| Compound | Space group | Theory | Bulk modulus K [GPa] |
|---|---|---|---|
| MgV3O6 | P1, #1 | r2SCAN+U | 103 |